## K3LuV2O8 (space group P-3m1), electrons
r2SCAN with spin–orbit coupling results
Seebeck coefficient at 600 K (doping 1e+18 per cm³): -721 μV/K
Seebeck coefficient at 600 K (doping 1e+19 per cm³): -523 μV/K
Seebeck coefficient at 600 K (doping 1e+20 per cm³): -328 μV/K
Seebeck coefficient at 600 K (doping 1e+21 per cm³): -152 μV/K

## MgCd3S4 (space group P-43m), electrons
r2SCAN with spin–orbit coupling results
Seebeck coefficient at 600 K (doping 1e+18 per cm³): -381 μV/K
Seebeck coefficient at 600 K (doping 1e+19 per cm³): -194 μV/K
Seebeck coefficient at 600 K (doping 1e+20 per cm³): -63 μV/K

## SrSnO3 (space group No. 74), n-type carriers
HSE06 with spin–orbit coupling results
Seebeck coefficient at 600 K (doping 1e+18 per cm³): -435 μV/K
Seebeck coefficient at 600 K (doping 1e+19 per cm³): -242 μV/K
Seebeck coefficient at 600 K (doping 1e+20 per cm³): -86 μV/K

## NaTbS2 (space group No. 166), hole carriers
HSE06 results
Seebeck coefficient at 600 K (doping 1e+18 per cm³): 720 μV/K
Seebeck coefficient at 600 K (doping 1e+19 per cm³): 522 μV/K
Seebeck coefficient at 600 K (doping 1e+20 per cm³): 328 μV/K
Seebeck coefficient at 600 K (doping 1e+21 per cm³): 150 μV/K

## Ca2Pd(PO4)2 (space group No. 12), n-type carriers
r2SCAN with spin–orbit coupling results
Seebeck coefficient at 600 K (doping 1e+18 per cm³): -769 μV/K
Seebeck coefficient at 600 K (doping 1e+19 per cm³): -571 μV/K
Seebeck coefficient at 600 K (doping 1e+20 per cm³): -372 μV/K
Seebeck coefficient at 600 K (doping 1e+21 per cm³): -166 μV/K

## Ca3BiP (space group Pnma), electrons
r2SCAN with spin–orbit coupling results
Seebeck coefficient at 600 K (doping 1e+18 per cm³): -571 μV/K
Seebeck coefficient at 600 K (doping 1e+19 per cm³): -375 μV/K
Seebeck coefficient at 600 K (doping 1e+20 per cm³): -195 μV/K
Seebeck coefficient at 600 K (doping 1e+21 per cm³): -77 μV/K

## Ba(OH)I (space group Pnma), holes
HSE06 with spin–orbit coupling results
Seebeck coefficient at 600 K (doping 1e+18 per cm³): 704 μV/K
Seebeck coefficient at 600 K (doping 1e+19 per cm³): 506 μV/K
Seebeck coefficient at 600 K (doping 1e+20 per cm³): 316 μV/K
Seebeck coefficient at 600 K (doping 1e+21 per cm³): 159 μV/K

## BaCrO4 (space group Pnma), electrons
r2SCAN with spin–orbit coupling results
remark: The electrons are so heavy that they may hop rather than move in bands, which the calculation assumes
Seebeck coefficient at 600 K (doping 1e+18 per cm³): -857 μV/K
Seebeck coefficient at 600 K (doping 1e+19 per cm³): -659 μV/K
Seebeck coefficient at 600 K (doping 1e+20 per cm³): -460 μV/K
Seebeck coefficient at 600 K (doping 1e+21 per cm³): -262 μV/K

## CrB-type SrGe, n-type carriers
r2SCAN with spin–orbit coupling results
remark: The undoped crystal's own electrons and holes change the coefficient by 10 μV/K or more up to 10²¹ per cm³ at 300 K, up to 10²¹ at 600 K and up to 10²¹ at 900 K, and the second set's often at heavier doping and lower temperature too. Those values hang on the overlap, and on giving electrons and holes the same relaxation time. r2SCAN can close a real gap
Seebeck coefficient at 600 K (doping 1e+18 per cm³): -8 μV/K
Seebeck coefficient at 600 K (doping 1e+19 per cm³): -8 μV/K
Seebeck coefficient at 600 K (doping 1e+20 per cm³): -9 μV/K
Seebeck coefficient at 600 K (doping 1e+21 per cm³): -13 μV/K

## TiSnGeO6 (space group P-31c), holes
HSE06 with spin–orbit coupling results
Seebeck coefficient at 600 K (doping 1e+18 per cm³): 770 μV/K
Seebeck coefficient at 600 K (doping 1e+19 per cm³): 572 μV/K
Seebeck coefficient at 600 K (doping 1e+20 per cm³): 375 μV/K
Seebeck coefficient at 600 K (doping 1e+21 per cm³): 188 μV/K

## BaSb2F12 (space group No. 2), hole carriers
r2SCAN with spin–orbit coupling results
remark: The holes are so heavy that they may hop rather than move in bands, which the calculation assumes
Seebeck coefficient at 600 K (doping 1e+18 per cm³): 894 μV/K
Seebeck coefficient at 600 K (doping 1e+19 per cm³): 696 μV/K
Seebeck coefficient at 600 K (doping 1e+20 per cm³): 498 μV/K
Seebeck coefficient at 600 K (doping 1e+21 per cm³): 300 μV/K

## wurtzite GaP (space group No. 186), hole carriers
HSE06 with spin–orbit coupling results
Seebeck coefficient at 600 K (doping 1e+18 per cm³): 574 μV/K
Seebeck coefficient at 600 K (doping 1e+19 per cm³): 377 μV/K
Seebeck coefficient at 600 K (doping 1e+20 per cm³): 194 μV/K
Seebeck coefficient at 600 K (doping 1e+21 per cm³): 71 μV/K

## GaSnF4 (space group No. 12), hole carriers
HSE06 with spin–orbit coupling results
Seebeck coefficient at 600 K (doping 1e+18 per cm³): 776 μV/K
Seebeck coefficient at 600 K (doping 1e+19 per cm³): 577 μV/K
Seebeck coefficient at 600 K (doping 1e+20 per cm³): 378 μV/K
Seebeck coefficient at 600 K (doping 1e+21 per cm³): 177 μV/K

## CuGaI4 (space group No. 82), hole carriers
r2SCAN with spin–orbit coupling results
Seebeck coefficient at 600 K (doping 1e+18 per cm³): 677 μV/K
Seebeck coefficient at 600 K (doping 1e+19 per cm³): 479 μV/K
Seebeck coefficient at 600 K (doping 1e+20 per cm³): 286 μV/K
Seebeck coefficient at 600 K (doping 1e+21 per cm³): 118 μV/K

## AgBiIn4S8 (space group R3m), holes
r2SCAN with spin–orbit coupling results
remark: The undoped crystal's own electrons and holes change the coefficient by 10 μV/K or more up to 10¹⁸ per cm³ at 300 K, up to 10¹⁹ at 600 K and up to 10²⁰ at 900 K, and the second set's often at heavier doping and lower temperature too. Those values, of which some even have their sign reversed, hang on the gap, and on giving electrons and holes the same relaxation time. r2SCAN usually makes a gap too narrow. HSE06 gives these bands a gap of 0.66 eV
Seebeck coefficient at 600 K (doping 1e+18 per cm³): -155 μV/K
Seebeck coefficient at 600 K (doping 1e+19 per cm³): 206 μV/K
Seebeck coefficient at 600 K (doping 1e+20 per cm³): 309 μV/K
Seebeck coefficient at 600 K (doping 1e+21 per cm³): 107 μV/K

## NaCa4(BO3)3 (space group No. 40), hole carriers
HSE06 with spin–orbit coupling results
remark: The holes are so heavy that they may hop rather than move in bands, which the calculation assumes
Seebeck coefficient at 600 K (doping 1e+18 per cm³): 768 μV/K
Seebeck coefficient at 600 K (doping 1e+19 per cm³): 570 μV/K
Seebeck coefficient at 600 K (doping 1e+20 per cm³): 371 μV/K
Seebeck coefficient at 600 K (doping 1e+21 per cm³): 166 μV/K

## PdAl (space group P213), holes
r2SCAN with spin–orbit coupling results
remark: The undoped crystal's own electrons and holes change the coefficient by 10 μV/K or more up to 10²¹ per cm³ at 300 K, up to 10²¹ at 600 K and up to 10²¹ at 900 K, and the second set's often at heavier doping and lower temperature too. Those values hang on the overlap, and on giving electrons and holes the same relaxation time. HSE06 gives these bands no gap
Seebeck coefficient at 600 K (doping 1e+18 per cm³): 25 μV/K
Seebeck coefficient at 600 K (doping 1e+19 per cm³): 25 μV/K
Seebeck coefficient at 600 K (doping 1e+20 per cm³): 25 μV/K
Seebeck coefficient at 600 K (doping 1e+21 per cm³): 26 μV/K

## Bi3AsS6 (space group No. 36), n-type carriers
HSE06 with spin–orbit coupling results
Seebeck coefficient at 600 K (doping 1e+18 per cm³): -682 μV/K
Seebeck coefficient at 600 K (doping 1e+19 per cm³): -484 μV/K
Seebeck coefficient at 600 K (doping 1e+20 per cm³): -285 μV/K
Seebeck coefficient at 600 K (doping 1e+21 per cm³): -88 μV/K

## ScTaCo2Sb2 (space group Pmn21), electrons
r2SCAN with spin–orbit coupling results
remark: The undoped crystal's own electrons and holes change the coefficient by 10 μV/K or more up to 10¹⁹ per cm³ at 900 K, and the second set's often at heavier doping and lower temperature too. Those values hang on the gap, and on giving electrons and holes the same relaxation time. HSE06 gives these bands a gap of 1.21 eV
Seebeck coefficient at 600 K (doping 1e+18 per cm³): -734 μV/K
Seebeck coefficient at 600 K (doping 1e+19 per cm³): -537 μV/K
Seebeck coefficient at 600 K (doping 1e+20 per cm³): -341 μV/K
Seebeck coefficient at 600 K (doping 1e+21 per cm³): -158 μV/K

## CdBeS2 (space group I-42d), holes
r2SCAN with spin–orbit coupling results
Seebeck coefficient at 600 K (doping 1e+18 per cm³): 682 μV/K
Seebeck coefficient at 600 K (doping 1e+19 per cm³): 485 μV/K
Seebeck coefficient at 600 K (doping 1e+20 per cm³): 296 μV/K
Seebeck coefficient at 600 K (doping 1e+21 per cm³): 141 μV/K

## La2Te2S (space group Cmc21), electrons
r2SCAN with spin–orbit coupling results
Seebeck coefficient at 600 K (doping 1e+18 per cm³): -531 μV/K
Seebeck coefficient at 600 K (doping 1e+19 per cm³): -335 μV/K
Seebeck coefficient at 600 K (doping 1e+20 per cm³): -154 μV/K
Seebeck coefficient at 600 K (doping 1e+21 per cm³): -38 μV/K

## Sn4GeTe5 (space group I4), holes
r2SCAN with spin–orbit coupling results
remark: The undoped crystal's own electrons and holes change the coefficient by 10 μV/K or more up to 10¹⁹ per cm³ at 600 K and up to 10²⁰ at 900 K, and the second set's often at heavier doping and lower temperature too. Those values hang on the gap, and on giving electrons and holes the same relaxation time. r2SCAN usually makes a gap too narrow. HSE06 gives these bands a gap of 0.35 eV
Seebeck coefficient at 600 K (doping 1e+18 per cm³): 140 μV/K
Seebeck coefficient at 600 K (doping 1e+19 per cm³): 296 μV/K
Seebeck coefficient at 600 K (doping 1e+20 per cm³): 176 μV/K
Seebeck coefficient at 600 K (doping 1e+21 per cm³): 62 μV/K

## monoclinic Li2SnO3 (space group C2/c), holes
r2SCAN with spin–orbit coupling results
Seebeck coefficient at 600 K (doping 1e+18 per cm³): 865 μV/K
Seebeck coefficient at 600 K (doping 1e+19 per cm³): 667 μV/K
Seebeck coefficient at 600 K (doping 1e+20 per cm³): 468 μV/K
Seebeck coefficient at 600 K (doping 1e+21 per cm³): 272 μV/K

## KBN2H6 (space group No. 4), hole carriers
r2SCAN with spin–orbit coupling results
remark: The holes are so heavy that they may hop rather than move in bands, which the calculation assumes
Seebeck coefficient at 600 K (doping 1e+18 per cm³): 835 μV/K
Seebeck coefficient at 600 K (doping 1e+19 per cm³): 637 μV/K
Seebeck coefficient at 600 K (doping 1e+20 per cm³): 438 μV/K
Seebeck coefficient at 600 K (doping 1e+21 per cm³): 241 μV/K